Tl2AgBr2Cl (Cmc2_1) by r²SCAN+rVV10 -> E_above_hull 62 meV/atom, cohesion energy 2.84 eV/atom, density 6.37 g cm⁻³, energy of formation including the spin-orbit interaction -0.758 eV/atom